Calculations on Tm$_5$S$_7$ (C2/m) with r2SCAN+rVV10 (remark: 4f moments left out) yield a net spin moment of 0.00 μB/atom. With LDA+SOC, we obtain for AgCo$_2$Hf (P4/mmm) a net spin moment of 0.19 μB/atom.